Simulation summary

Al2BiSe [R-3m]; PET-MAD-S 1.6 (machine-learned potential); mean atomic volume 22.8 Å3/atom
brownmillerite-type Sr2In2O5; r2SCAN meta-GGA; shear modulus μ 46.0 GPa; E-modulus 121 GPa; Poisson ratio (ν) 0.32; mass density 5.74 g/cc; modulus of hydrostatic compression 110 GPa; universal anisotropy index (5G_V/GR + KV/KR − 6) 0.07
Sr4Pt2Ag [R-3m]; r2SCAN meta-GGA; E_f -0.61 eV/atom
Ti10PdPt [C2/m]; PET-OMAD-S (machine-learned potential); B0 118 GPa